Calculated properties

Na2PtH6 in #225, Li interstitial (Li_{i}), Δμ from equilibrium with the host's decomposition products by r2SCAN with HSE06 band edges => formation energy (charge +1, Fermi level at VBM) -3.22 eV, formation energy (charge 0, Fermi level at VBM) 1.17 eV
ilmenite-type MgGeO3 in #148, Mg self-interstitial (Mg_{i}), in the growth limit that most favours this defect by r2SCAN with HSE06 band edges => formation energy (charge +2, Fermi level at VBM) -3.89 eV, formation energy (charge 0, Fermi level at VBM) 6.43 eV
loellingite FeAs2, O-for-As substitution (O_{As}), in the growth limit that most favours this defect by r2SCAN with HSE06 band edges => formation energy (charge +1, Fermi level at VBM) 1.81 eV, formation energy (charge 0, Fermi level at VBM) 2.73 eV
HgZn2Se3 in #9, Se vacancy defect (Vac_{Se}), 4a site (0.14, 0.09, 0.4), most favorable growth conditions for the defect by r2SCAN+rVV10 with HSE06 band edges => formation energy (charge +2, Fermi level at VBM) 0.52 eV, formation energy (charge 0, Fermi level at VBM) 1.58 eV, formation energy (charge -1, Fermi level at VBM) 3.21 eV, formation energy (charge -2, Fermi level at VBM) 4.50 eV
wurtz-stannite Ag2ZnSiS4, P-for-Si substitution (P_{Si}), in the growth limit that most favours this defect by r2SCAN with HSE06 band edges => formation energy (charge +1, Fermi level at VBM) -0.23 eV, formation energy (charge 0, Fermi level at VBM) 1.63 eV, formation energy (charge -1, Fermi level at VBM) 3.24 eV
Ba2B4Se13 in P21/c, O on Se's site, site 4e at 0.09 0.12 0.49, in the growth that favours it most by r2SCAN with HSE06 band edges (remark: further charges may be stable) => formation energy (charge 0, Fermi level at VBM) 0.98 eV
LiGeSe2 in #2, Sb-for-Se substitution (Sb_{Se}), 2i, frac. coords. 0.29 0.78 0.4, growth conditions minimizing the defect's E_form by r2SCAN with HSE06 band edges (remark: further charges may be stable) => formation energy (charge 0, Fermi level at VBM) 1.05 eV, formation energy (charge -1, Fermi level at VBM) 2.17 eV
HoCuS2 in #62, P-for-S substitution (P_{S}), Wyckoff 4c, x = 0.46, y = 0.25, z = 0.75, in the chemical potential limit that most favors the defect by r2SCAN with HSE06 band edges => formation energy (charge -1, Fermi level at VBM) 2.33 eV
Bi4Ta2O11 in #2, Ta vacancy defect (Vac_{Ta}), 2i, frac. coords. 0.41 0.2 0.69, growth conditions minimizing the defect's E_form by r2SCAN with HSE06 band edges => formation energy (charge +3, Fermi level at VBM) 3.47 eV, formation energy (charge +2, Fermi level at VBM) 4.25 eV, formation energy (charge 0, Fermi level at VBM) 6.19 eV, formation energy (charge -1, Fermi level at VBM) 7.12 eV, formation energy (charge -2, Fermi level at VBM) 8.62 eV, formation energy (charge -3, Fermi level at VBM) 10.24 eV
KNa2YSi6O15 in Imma, Dy on Na's site, in the growth that favours it most by r2SCAN with HSE06 band edges (remark: further charges may be stable) => formation energy (charge +2, Fermi level at VBM) -7.54 eV, formation energy (charge +1, Fermi level at VBM) -1.84 eV, formation energy (charge 0, Fermi level at VBM) 3.80 eV
ZrO2 in P42/nmc, Be on Zr's site, in the growth that favours it most by r2SCAN with HSE06 band edges (remark: further charges may be stable) => formation energy (charge 0, Fermi level at VBM) 4.46 eV, formation energy (charge -1, Fermi level at VBM) 6.58 eV, formation energy (charge -2, Fermi level at VBM) 7.54 eV
Ca4Ta2O9 in #14, antisite Ca on the Ta sublattice (Ca_{Ta}), 4e site at (0.33, 0.51, 0.16), most favorable growth conditions for the defect by r2SCAN with HSE06 band edges => formation energy (charge +2, Fermi level at VBM) 1.34 eV, formation energy (charge 0, Fermi level at VBM) 4.31 eV, formation energy (charge -1, Fermi level at VBM) 5.77 eV, formation energy (charge -2, Fermi level at VBM) 8.12 eV, formation energy (charge -3, Fermi level at VBM) 10.29 eV
Ca3SbBO3 in #194, B vacancy defect (Vac_{B}), in the growth limit that most favours this defect by r2SCAN with HSE06 band edges (remark: further charges may be stable) => formation energy (charge +1, Fermi level at VBM) 8.65 eV, formation energy (charge -1, Fermi level at VBM) 8.25 eV, formation energy (charge -2, Fermi level at VBM) 8.79 eV, formation energy (charge -3, Fermi level at VBM) 9.79 eV
Ba(OH)I in Pnma, N on O's site, in the growth that favours it most by r2SCAN+rVV10 with HSE06 band edges => formation energy (charge +1, Fermi level at VBM) 1.64 eV, formation energy (charge 0, Fermi level at VBM) 3.23 eV, formation energy (charge -1, Fermi level at VBM) 5.96 eV
LiAl(NH2)4 in #14, Mg-for-Li substitution (Mg_{Li}), Δμ from equilibrium with the host's decomposition products by r2SCAN+rVV10 with HSE06 band edges (remark: further charges may be stable) => formation energy (charge +1, Fermi level at VBM) -2.60 eV
delafossite CuScO2 in R-3m, interstitial Cu, in the growth that favours it most by r2SCAN with HSE06 band edges => formation energy (charge +1, Fermi level at VBM) 0.43 eV, formation energy (charge 0, Fermi level at VBM) 3.06 eV, formation energy (charge -1, Fermi level at VBM) 5.99 eV
SrSc2S4 in #62, Sc vacancy defect (Vac_{Sc}), Wyckoff 4c, x = 0.06, y = 0.25, z = 0.39, in the chemical potential limit that most favors the defect by r2SCAN with HSE06 band edges (remark: further charges may be stable) => formation energy (charge +3, Fermi level at VBM) 1.74 eV, formation energy (charge +2, Fermi level at VBM) 1.93 eV, formation energy (charge +1, Fermi level at VBM) 1.99 eV, formation energy (charge 0, Fermi level at VBM) 3.15 eV, formation energy (charge -1, Fermi level at VBM) 3.39 eV, formation energy (charge -3, Fermi level at VBM) 5.45 eV
SrLaInO4 in #29, Li-for-Sr substitution (Li_{Sr}), in the growth limit that most favours this defect by r2SCAN with HSE06 band edges => formation energy (charge +1, Fermi level at VBM) 1.86 eV, formation energy (charge 0, Fermi level at VBM) 2.04 eV, formation energy (charge -1, Fermi level at VBM) 2.97 eV
Rb2Na3ReO6 in #12, F-for-O substitution (F_{O}), 4i, frac. coords. 0.3 0 0.67, growth conditions minimizing the defect's E_form by r2SCAN with HSE06 band edges (remark: further charges may be stable) => formation energy (charge +1, Fermi level at VBM) -2.00 eV
BeZnSi2P4 in #82, Zn vacancy defect (Vac_{Zn}), in the growth limit that most favours this defect by r2SCAN with HSE06 band edges (remark: further charges may be stable) => formation energy (charge +2, Fermi level at VBM) 1.94 eV, formation energy (charge +1, Fermi level at VBM) 2.70 eV, formation energy (charge 0, Fermi level at VBM) 2.91 eV, formation energy (charge -2, Fermi level at VBM) 4.13 eV
Ruddlesden-Popper Sr2SnO4 in #139, H interstitial (H_{i}), in the growth limit that most favours this defect by r2SCAN with HSE06 band edges => formation energy (charge +1, Fermi level at VBM) -1.76 eV, formation energy (charge -1, Fermi level at VBM) 5.04 eV
CaZrV2O8 in I-4m2, Li on Ca's site, in the growth that favours it most by r2SCAN with HSE06 band edges => formation energy (charge +2, Fermi level at VBM) 1.14 eV, formation energy (charge 0, Fermi level at VBM) 2.38 eV, formation energy (charge -1, Fermi level at VBM) 3.18 eV
CdGa4P4S in R3m, S on P's site, site 3a at 0 0 0.05, in the growth that favours it most by r2SCAN with HSE06 band edges => formation energy (charge +1, Fermi level at VBM) -0.87 eV, formation energy (charge 0, Fermi level at VBM) 1.47 eV
corundum-type Mg4Ta2O9, F-for-O substitution (F_{O}), Wyckoff position 6f (0.29, 0, 0.25), growth conditions most favorable for the defect by r2SCAN with HSE06 band edges => formation energy (charge +1, Fermi level at VBM) -3.57 eV, formation energy (charge 0, Fermi level at VBM) 1.23 eV, formation energy (charge -1, Fermi level at VBM) 7.16 eV